Calculated properties

Compound & Symmetry & System & Functional & Remark & Result \\
\hline
C$_9$H$_7$NaO$_7$ & P$\bar{1}$ & electron carriers & HSE06 with spin–orbit coupling & The electrons are so heavy that they may hop rather than move in bands, which the calculation assumes & (S²σ/τ)_max at room temperature 4.4 ×10¹⁰ W/(m K² s); (S²σ/τ)_max at T = 600 K 4.4 ×10¹⁰ W/(m K² s); (S²σ/τ)_max at T = 900 K 4.3 ×10¹⁰ W/(m K² s) \\
CoSc2TiO6 & R3 & at 600 K & r2SCAN+U & - & frequency below which phonons contribute 50% of κ$_L$ in 100 nm grains 96 cm⁻¹; frequency below which phonons contribute 90% of κ$_L$ in 100 nm grains 230 cm⁻¹ \\
Sc$_2$HfP & Cmcm & - & r²SCAN & - & enthalpy of formation -0.84 eV atom⁻¹ \\
GaSn2Bi & I-42d & wavelength: 555, thickness: 200 & r²SCAN & only rough, in a semimetal & second-largest principal plasma energy ħω_p as a fraction of the largest 1 \\
CaLa$_4$Y$_3$Se$_8$ & R$\bar{3}$m & - & r2SCAN+rVV10 & - & enthalpy of formation -2.19 eV atom⁻¹ \\
Sr$_2$(PO$_4$)I & P2$_1$/c & - & r²SCAN & - & avg. Bader charge (Sr) 1.66 e; avg. Bader charge (P) 3.86 e; avg. Bader charge (O) -1.59 e; avg. Bader charge (I) -0.80 e \\
AgTlGeF$_6$ & P312 & biaxially strained by -4.5% in the (0001) plane & r²SCAN & - & a-axis lattice constant 5.620 Å; crystal density 5.233 g/cm^3; mean nearest-neighbour (NN) spacing 1.977 Å; minimum first-shell coordination distance d$_{min}$ of Ge 1.804 Å; longest Ge–X distance (X = first-shell neighbor) 1.804 Å; out-of-plane strain ε$_⊥$ for the (0001) orientation 8.089 % \\
PuOBr & P4/nmm & - & r2SCAN+U & - & magnetization 0.88 T \\
Mg$_6$Sb$_2$N & Fm$\bar{3}$m & - & r²SCAN & - & n(Sb 5s) per atom summed over filled states 1.9; band center ε_5s − E$_F$ of occupied Sb states -10.70 eV; n(Sb 5p) per atom summed over filled states 4.8; band center ε_5p − E$_F$ of occupied Sb states -4.11 eV; n(N 2p) per atom summed over filled states 5.0; band center ε_2p − E$_F$ of occupied N states -4.81 eV \\
La$_5$Ti$_4$N$_{10}$ & I4/mmm & - & r²SCAN & - & enthalpy of formation -1.71 eV atom⁻¹ \\
V3PdN & Cmcm & - & r²SCAN & - & avg. Bader charge (V) 1.06 e; avg. Bader charge (Pd) -1.38 e; avg. Bader charge (N) -1.79 e \\
Ba$_3$CdTa$_2$O$_9$ & P$\bar{3}$m1 & - & r²SCAN & - & separation between the self-trapped electron level and the bottom of the conduction band 0.85 eV; energy gain on self-trapping of an excess electron 0.24 eV \\
Ca$_2$TeF$_2$ & P$\bar{3}$m1 & -1.5% equibiaxial strain in (11$\bar{2}$0), other strain components zero & AM05 & - & calculated bandgap 1.71 eV \\
Zr$_4$C$_2$SbTe & P$\bar{6}$m2 & - & r²SCAN & - & avg. Bader charge (Zr) 1.68 e; avg. Bader charge (C) -2.22 e; avg. Bader charge (Sb) -1.13 e; avg. Bader charge (Te) -1.15 e \\
BaGa2Si2O8 & C2/c & - & HSE06 & - & calculated bandgap 5.98 eV \\
Rb$_5$CuP$_2$ & P6$_3$/mmc & - & r2SCAN+rVV10 & - & convex hull distance ΔE$_{hull}$ 0.0 meV atom⁻¹; cohesive energy (E$_{coh}$) 2.28 eV atom⁻¹; crystal density 3.33 g/cm^3 \\